DFT results

[PBE0] monoclinic HfO2 (P21/c), Al on Hf's site next to Ca on Hf's site (remark: the host may rearrange around Al_Hf–Ca_Hf(0); the host may rearrange around Ca_Hf(0)): binding energy (positive if they attract) (Al_Hf(0) + Ca_Hf(0) → Al_Hf–Ca_Hf(0)) = 1.18 eV
[hybrid DFT (HSE06)] α-quartz silica, defect pair of a Mg atom occupying a Si lattice site and an interstitial H atom: binding energy (positive if they attract) (Fermi level at mid-gap) = 3.50 eV
[hybrid DFT (HSE06)] wurtzite AlN (P63mc), Ge on Al's site next to a vacancy of N (remark: a lower state of Ge_Al–v_N(-3) may be missing): binding energy (positive if they attract) (Ge_Al(-1) + v_N(-2) → Ge_Al–v_N(-3)) = 3.27 eV
[hybrid DFT (HSE06)] α-alumina (R-3c), defect pair of a C atom occupying an Al lattice site and a vacant O site (remark: C_Al–v_O can rearrange into a lower defect): binding energy (positive if they attract) (C_Al(+1) + v_O(0) → C_Al–v_O(+1)) = 1.88 eV
[DFT (r2SCAN)] GaN (gallium nitride), defect pair of a P atom occupying a N lattice site and interstitial N: binding energy (positive if they attract) (P_N(0) + N_i(+1) → P_N–N_i(+1)) = -0.01 eV, binding energy (positive if they attract) (P_N(0) + N_i(0) → P_N–N_i(0)) = 0.36 eV, binding energy (positive if they attract) (P_N(0) + N_i(-1) → P_N–N_i(-1)) = 0.11 eV
[PBE0] HfZrO4 (HZO) (Pc), defect pair of an Al atom occupying a Zr lattice site and a Si atom occupying a Hf lattice site, chemically ordered alloy (remark: the host may rearrange around Al_Zr–Si_Hf(+1)): binding energy (positive if they attract) (Al_Zr(0) + Si_Hf(+1) → Al_Zr–Si_Hf(+1)) = 0.52 eV
[PBE0] monoclinic gallium oxide, defect pair of a F atom occupying an O lattice site and a Hf atom occupying a Ga lattice site: binding energy (positive if they attract) (F_O(+1) + Hf_Ga(+1) → F_O–Hf_Ga(+2)) = -0.64 eV